Computed values

PdHfF6 (space group Fm-3m, No. 225); r²SCAN; mean atomic volume 18 Å^3/atom
C9H7NO2 (space group P2_1, No. 4); r2SCAN+rVV10; principal component of the electric field gradient at the nitrogen site -6.57 ×10²¹ V/m²; asymmetry parameter η of the N EFG tensor 0.15; N quadrupolar coupling magnitude 3.25 MHz; position of the highest-frequency peak in the nitrogen NQR spectrum 2.56 MHz
CoCu14Ga (space group Amm2); r²SCAN; ΔHf 0.0 eV per atom
Ag6GaAl (space group P4/mmm, No. 123); r²SCAN; DOS near EF (about ±0.4 eV) 0.280 states/eV per atom
Ni3Pt5 (space group P4/mmm, No. 123); r²SCAN; stiffness matrix element C11 405 GPa; stiffness matrix element C12 145 GPa; stiffness matrix element C13 197 GPa; stiffness matrix element C33 306 GPa; stiffness matrix element C44 120 GPa; stiffness matrix element C66 79.8 GPa
ammonium hexafluorotitanate(IV) ((NH4)2TiF6) (space group P-3m1, No. 164); r2SCAN+rVV10 shifted to the HSE06 gap; n(0) 1.54; electronic contribution to the dielectric constant 2.37; RI at 589 nm 1.55; Δn(λ → ∞) 0.002; birefringence Δn at 589 nm 0.002; Vd 59
La5AuZn4 (space group P4/mmm); r²SCAN; calculated band gap 0.0 eV
layered hexagonal MgMoN2, neutral vacant N site, N-rich chemical potentials; r²SCAN; unrelaxed formation energy E_f 3.81 eV; net moment change 1 μB
Zr5FeZn4 (space group P4/mmm, No. 123); DFT-LDA; magnetization M 0.0 μ_B/atom
WMoSe4 (space group Cmm2, No. 35); r2SCAN+rVV10; E_hull 6 meV atom⁻¹; atomisation energy per atom 4.88 eV per atom; calculated density 7.85 g/cm3; formation energy with SOC -0.667 eV per atom
NaNbS2 (space group P-6m2, No. 187), ε_biax = -1% in the (0001) plane; DFT-LDA; electron effective mass m* 0.49 m_0
lead(II) titanate (PbTiO3) (space group R3c, No. 161); GGA-PBEsol; calculated density 8.173 g/cm3; average nearest-neighbor distance ⟨dNN⟩ 1.996 Å; unit cell dimension a 5.561 Å; cell length c 13.79 Å; mean distance d_avg of the 6 nearest atoms from the Ti site 1.985 Å [expt.: PbTiO3 (P4mm): density = 7.9 g/cm³ (single crystal)]
Sc2CoAgC (space group P4/mmm, No. 123); r²SCAN; n(Sc 3d) per atom summed over filled states 1.8; DOS-weighted average of E − EF over occupied Sc 3d states -2.31 eV; n(Co 3d) per atom summed over filled states 7.7; DOS-weighted average of E − EF over occupied Co 3d states -2.35 eV; n(Ag 4d) per atom summed over filled states 9.7; DOS-weighted average of E − EF over occupied Ag 4d states -5.32 eV
Re2SCl12 (space group P21/m); r2SCAN+rVV10; Néel temperature TN 13 K; magnetic transition temperature from mean-field theory (MFT) 229 K; Weiss constant θ -246 K; width of the magnon spectrum 21 meV; maximum magnon propagation speed 8.8 km/s; lowest magnon velocity 6.7 km/s
K2NaLaF6 (space group I4/m, No. 87), ε_biax = +1.5% in the (001) plane; HSE (remark: doubtful); harmonic average of the effective mass of holes over crystal directions 4.756 m_0
C20H12Cl4N2 (space group P2_1/c, No. 14); r2SCAN+rVV10; ΔHf 0.0 eV per atom
Cu4Au5Ga (space group P4/mmm); r²SCAN; lightness (L*) 87; color coordinate a* 2; b* value 15; CIELAB chroma 15
Ca3PuHf2N6 (space group C2/m); r²SCAN; principal component of the electric field gradient at the hafnium site 8.54 ×10²¹ V/m²; asymmetry parameter η of the Hf EFG tensor 0.48; Hf quadrupolar coupling magnitude 696 MHz; position of the highest-frequency peak in the hafnium NQR spectrum 146 MHz
Rh5Ga2Ge (space group Pbam, No. 55); r²SCAN; Im ε_inter at ħω = 0.5 eV 61; Im ε_inter at ħω = 0.75 eV 64; Im ε_inter at ħω = 1 eV 44; Im ε_inter at ħω = 1.25 eV 37; Im ε_inter at ħω = 1.5 eV 34; Im ε_inter at ħω = 2 eV 32
RhSn2 (space group I4/mcm); r²SCAN; absorption cross section per particle volume (C_abs/V) for a small sphere immersed in water, 400 to 700 nm 14 μm²/μm³; absorption cross section per particle volume (C_abs/V) for a small sphere immersed in water, 700 to 1350 nm 5.1 μm²/μm³
YAl3Ge3 (space group R-3, No. 148); r²SCAN; ΔHf -0.4 eV per atom
Y3Ag2Au (space group P-3m1, No. 164); r²SCAN; stiffness matrix element C11 123 GPa; stiffness matrix element C12 60.7 GPa; stiffness matrix element C13 56.9 GPa; stiffness matrix element C33 124 GPa; stiffness matrix element C44 28.9 GPa; stiffness matrix element C14 2.9 GPa
rutile tin(IV) oxide, interstitial Sb (Sb_{i}) diffusion, +5 charge state; HSE (remark: In r2SCAN a form with the displaced host atom further from the guest, or the host further rearranged, lies up to 0.4 eV below the lowest compact form); migration barrier along [0 0 1] 1.71 eV
SrPd5 (space group P6/mmm, No. 191); r²SCAN; bulk modulus B0 121 GPa